Calculated properties

Task: estimate the spin-polarised G0W0 from r2SCAN (with PBEsol+U's spin-orbit coupling added) result for monoclinic Co₃O₂F₄ (P2₁/c, no. 14) (start: r²SCAN).
Answer: exchange splitting of the conduction band edge from G0W0 on top of r2SCAN including spin-orbit coupling 0.00 eV and spin-orbit-corrected offset of the lowest empty d level above EC in single-shot GW starting from r2SCAN 0.00 eV